Calculated properties

[PBEsol + spin-orbit coupling] SrSn (Cmcm): a-axis resistivity at 300 K = 41 μΩ-cm, ρ (I ∥ b) at 300 K = 87 μΩ-cm, ρ (I ∥ c) at 300 K = 31 μΩ-cm
[r²SCAN] C14 Laves phase DyMg2: a-axis resistivity at 300 K = 46 μΩ-cm, ρ (I ∥ c) at 300 K = 54 μΩ-cm
[r²SCAN] YNi2GaSi (P4/nmm): a-axis resistivity at 300 K = 19 μΩ-cm, ρ (I ∥ c) at 300 K = 34 μΩ-cm
[GGA-PBEsol] Co2Ni (P-3m1): a-axis resistivity at 300 K = 1.9 μΩ-cm, ρ (I ∥ c) at 300 K = 2.0 μΩ-cm
[r²SCAN] Zr3C2N (P-3m1): a-axis resistivity at 300 K = 10 μΩ-cm, ρ (I ∥ c) at 300 K = 18 μΩ-cm
[r²SCAN] Ti6ON2 (P-31m): a-axis resistivity at 300 K = 62 μΩ-cm, ρ (I ∥ c) at 300 K = 35 μΩ-cm
[r²SCAN] Sc3AgGa5 (P-62m): a-axis resistivity at 300 K = 72 μΩ-cm, ρ (I ∥ c) at 300 K = 62 μΩ-cm